DFT results

MgZr4Cu (P4/mmm) by DFT (LDA) -> volume 20 Å^3/atom
Cd5ZnSTe5 (Pmm2) by DFT-HSE06 -> volume 32 Å^3/atom
V-Cr compound V7Cr (I4/mmm) by DFT-HSE06 -> volume 13 Å^3/atom
Zr4SnSe10 (zirconium tin selenide) (C2/m), two-dimensional crystal, 2 ML by rVV10 -> surface electron affinity 5.6 eV
Hf5ZrN4 (Pmmm) by DFT-r2SCAN -> modulus of rigidity (G) 120 GPa, E-modulus 302 GPa
I4/mmm In(110) on P63/m LaBr3(10-10) by r²SCAN+rVV10 with HSE06 band edges (remark: this method failed a lab check: a barrier's change between two metals on one substrate) -> n-type barrier height 0.928 eV, p-type barrier height 3.48 eV
KNa3Pa2S6 (potassium sodium protactinium sulfide) (C2/m) by DFT-r2SCAN -> magnitude of ms(Pa) with SOC 0.80 Bohr magnetons
NiBiAs (nickel bismuth arsenide) (P21/c) by DFT-r2SCAN -> DOS at the Fermi level (SOC included) 0.46 per eV per atom